Calculated properties

Crystal & Theory & Result \\
\hline
PtTe$_{2}$/PtS$_{2}$ van der Waals heterostructure & HSE06 with r2SCAN's spin-orbit shift & theoretical E$_{g}$(PtS$_{2}$) 2.621 eV; theoretical E$_{g}$(PtTe$_{2}$) 0.646 eV \\
SnS2 on MoO3 & HSE06 with r2SCAN's spin-orbit shift & theoretical E$_{g}$(MoO$_{3}$) 3.04 eV; theoretical E$_{g}$(SnS$_{2}$) 2.46 eV \\
PtSeS/Mo$_{0.25}$W$_{0.75}$Te$_{2}$ van der Waals heterostructure & HSE06 with r2SCAN's spin-orbit shift & theoretical E$_{g}$(Mo$_{0.25}$W$_{0.75}$Te$_{2}$) 1.223 eV; theoretical E$_{g}$(PtSeS) 2.111 eV \\
GaS/WTeS van der Waals heterostructure & HSE06 with r2SCAN's spin-orbit shift & theoretical E$_{g}$(WTeS) 1.649 eV; theoretical E$_{g}$(GaS) 3.297 eV \\